Calculated properties

compound  space group  method  remark  result
orthorhombic KCrSe (potassium chromium selenide)  Cmcm  r2SCAN meta-GGA  -  net magnetic moment 0.00 μB per formula unit
monoclinic C3 Cr2 Ga3 Mn2 Nb2  C2/c  r2SCAN meta-GGA  -  total magnetic moment 9.0 μB/formula unit
cubic Cu3 Ge4 K1 S12 Si3  P-43n  r²SCAN+rVV10  -  magnetic moment 0.00 μB per formula unit
tetragonal Co₂NiMn intermetallic  I4/mmm  DFT (PBE)  another spin order may be lower  total magnetic moment 7.01 μB per formula unit
cubic MnPd intermetallic  Pm-3m  AM05  in its own antiferromagnetic order  magnetic moment 0.00 μB/formula unit
NbSe5  Cmcm  r²SCAN+rVV10  -  total magnetic moment 0.00 μB per formula unit
Mn2AlSb  P21  DFT (PBE)  another spin order may be lower  total magnetic moment per formula unit 4.20 μB
tetragonal Sc₅ZrAl₄ intermetallic  P4/mmm  r2SCAN meta-GGA  -  magnetic moment per formula unit 0.00 μB
orthorhombic ZrNbO₄ (zirconium niobium oxide)  Cmmm  r2SCAN meta-GGA  -  total magnetic moment 0.00 μB/formula unit
Tl2Ta3NbO11  C2/c  r2SCAN meta-GGA  -  total magnetic moment 0.00 μB/formula unit
rhombohedral Rh₂ZrS₅ (rhodium zirconium sulfide)  R-3c  r²SCAN+rVV10  -  magnetic moment 0.00 μB per formula unit
rutile SnO₂  P4₂/mnm  r²SCAN+rVV10  -  net magnetic moment 0.00 μB/formula unit
PrLiIn5  P4/mmm  r2SCAN meta-GGA  another spin order may be lower  net magnetic moment 2.60 μB per formula unit
TiFeSb4  I422  WC  another spin order may be lower  total magnetic moment per formula unit 2.31 μB
orthorhombic SrCoGe₂ (strontium cobalt germanide)  Cmcm  r2SCAN meta-GGA  -  total magnetic moment 0.00 μB/formula unit
cubic AgSe (silver selenide)  Pa-3  r2SCAN meta-GGA  -  total spin moment 0.00 μB/formula unit
monoclinic Ca1 Fe1 O1 Se1  P2₁  GAM  -  net moment per formula unit 0.00 μB
cubic Ru₂FeSn intermetallic  Fm-3m  DFT (PBEsol)  -  magnetic moment 4.10 μB per formula unit
tetragonal Ag1 Cu1 Mn1 Si1 Te4  I-4  DFT-LDA  another spin order may be lower  net magnetic moment 4.94 μB/formula unit
orthorhombic Bi₂AlFeO₆ (bismuth aluminum iron oxide)  Amm2  revTPSS  another spin order may be lower  magnetic moment per formula unit 5.0 μB
monoclinic Rh₄Ni intermetallic  C2/m  AM05  another spin order may be lower  net moment per formula unit 0.64 μB
tetragonal Cl9 Cs4 I3 Sb2  P4mm  HSEsol  -  magnetic moment 0.00 μB per formula unit
triclinic K1 Mn1 O8 Se2  P-1  r2SCAN meta-GGA  -  net moment per formula unit 0.00 μB
cubic Ce₃Be₃Cr₂O₁₂ (cerium beryllium chromium oxide)  Ia-3d  r²SCAN+U  -  total spin moment per formula unit 6.0 μB